AgCrTiS4 (space group Cm, monoclinic) was studied in r2SCAN and PBEsol+U, where its elastic constant (C46) equals -10.8 GPa.

Within DFT-r2SCAN, Rh 3d in YRh2Ge2 (space group I4/mmm, tetragonal) (reference: rhodium, in space group 225) is found to have a binding energy from the Fermi level of 307.34 eV, a binding energy shift of 0.14 eV, an initial state part of the shift of -0.12 eV and a screening part of the shift of 0.27 eV.

Y6ZnSe2S3 (space group C2/m, monoclinic) was studied in DFT-r2SCAN, where its band centre from the Fermi level (filled shells, S 3p) equals -5.30 eV.

L12 LuPt3 (space group Pm-3m) was studied in DFT-r2SCAN, where its bulk modulus equals 202 GPa.

Within r2SCAN with spin–orbit coupling, ThFe2SiC (space group Cmcm, orthorhombic) is found to have a magnetic anisotropy constant of 2.47 MJ/m³ and a magnetic anisotropy energy of 0.57 meV per magnetic atom.

NaBrF4 (space group I-4, tetragonal) was studied in DFT-PBEsol (remark: doubtful), where its hole mass (harmonic mean over directions) equals 5.982 m_e.

Ag6Zn5In (space group Cmmm) was studied in DFT-r2SCAN, where its states at the Fermi level per eV per atom of its element (Ag 4d) equals 0.036, its states at the Fermi level per eV per atom of its element (Zn 3d) equals 0.004, its states at the Fermi level per eV per atom of its element (In 5s) equals 0.069 and its states at the Fermi level per eV per atom of its element (In 5p) equals 0.45.

FeCo2B (space group Pnma, orthorhombic) was studied in DFT-r2SCAN, where its resistivity times mean free path along worst axis equals 21.5 ×10⁻¹⁶ Ω m² and its spin polarisation of current equals 60 %.

Rb2LiRh3F12 (space group R-3m, rhombohedral) was studied in DFT-r2SCAN, where its field gradient's asymmetry (Rh) equals 0.12.

Within PBEsol+DMFT, Ti2PdN (space group R-3m) is found to have a largest lasting moment of a d shell in the paramagnet of 0.083 μB, a largest instantaneous moment of a d shell of 1.542 μB and a mass enhancement of the quasiparticles of 1.156.

Ac3Al2VO9 (space group P-3m1, trigonal) was studied in r2SCAN+U, where its mean spins with what they induce (V) equals 2 μB.

CdPbBr6 (space group R-3, rhombohedral) was studied in DFT-HSE06, where its lowest optical phonon at the zone centre (negative if imaginary) equals 32.72 cm⁻¹.